Simulation summary

## K3(CO3)F in R-3c, F vacancy
r2SCAN with HSE06 band edges results
trap level Et − Ev (+/0): 3.83 eV
donor ionization energy (+/0): 2.04 eV
acceptor ionization energy (0/-): 5.77 eV
trap depth Ec − Et (0/-): 0.10 eV

## Sr2Ni5Si4 in C2/m
r2SCAN results
electronic DOS at the Fermi energy: 0.48 per eV per atom

## monoclinic AuRuTe4(100) surface in P2/m, no. 10, top layer Te, then Te and AuRu
r2SCAN+rVV10 results
E_vac − EF: 5.15 eV

## hexagonal Ag2Al3Y in P6/mmm, no. 191
r2SCAN results
orbital-resolved DOS at EF for Y 4d (eV⁻¹ per Y atom): 0.57
orbital-resolved DOS at EF for Ag 4d (eV⁻¹ per Ag atom): 0.040
orbital-resolved DOS at EF for Al 3p (eV⁻¹ per Al atom): 0.18

## Mn4CoGe in Cmmm
r2SCAN results
K0: 110 GPa

## orthorhombic GaHfSb2Zr5 in Amm2, no. 38, -3% biaxial strain in the (001) plane
HSE06 results
average DOS within approximately ±0.2 eV of the Fermi level: 0.259 states/eV per atom
strain-induced change in total energy: 28.41 meV per atom
mean biaxial stress (tension positive): -7.147 GPa

## film of tetragonal ScVO4 (100) on fluorite ThO2 (111)
r2SCAN+rVV10 results
ideal work of separation: 0.477 J m-2
shortest interatomic distance across the interface: 2.68 Å
potential step due to the interface dipole: -0.219 eV

## PbSn3Te4 in Cmmm
r2SCAN+rVV10 results
conduction-band effective mass along a: 0.17 m_e
electron effective mass along the c axis: 0.17 m_e
electron effective mass along b: 0.19 m_e

## Si (111) with a ScSi overlayer, with Pd segregation
r2SCAN results
interface energy: 0.61 J m-2

## Ba2Sr in Immm
r2SCAN results
real relative permittivity (n² − k²) at 633 nm: -5.7
Im(ε) at 633 nm: 8.5

## orthorhombic InSr in Pmma, no. 51
r2SCAN results
intraband plasma frequency: 4.22 eV
root-mean-square Fermi velocity: 7.13 ×10⁵ m/s
product of electrical resistivity ρ and carrier mean free path λ: 20.8 ×10⁻¹⁶ Ω m²
minimum unscreened plasma frequency: 2.99 eV
largest principal plasma frequency: 5.79 eV
resistivity–mean free path product along the best axis: 12.1 ×10⁻¹⁶ Ω m²

## monoclinic N6Sc5Y in C2/m, no. 12
GW (G₀W₀@r2SCAN) results
theoretical smallest direct gap: 1.97 eV
QP weight at the VBM: 0.75
quasiparticle weight at the conduction band minimum: 0.78
bandgap calculated with spin–orbit coupling (SOC): 1.13 eV
theoretical minimum direct band gap with spin-orbit coupling: 1.96 eV

## 2D heterostructure BiOCl/In2Se3-tet
r2SCAN+rVV10 results
interlayer binding energy: 11.2 meV/Å²
interlayer distance d: 3.40 Å
interface dipole barrier: -0.0334 eV

## ZrNbMn4 in P-3m1
PBEsol results
magnetic moment: 0.13 μB/atom

## orthorhombic CuNaS3Ti in Pnma, no. 62, Al-for-Ti substitution
r2SCAN with HSE06 band edges results
remark: further charges may be stable
acceptor ionization energy (0/-): 0.51 eV
trap depth Ec − Et (0/-): 0.45 eV

## trigonal CeCl6KPb in P-31c, no. 163
r2SCAN+U results
magnitude of the spin contribution to the cerium magnetic moment in the presence of SOC: 0.98 μ_B
total spin mag. moment incl. SO coupling: 0.99 μB per formula unit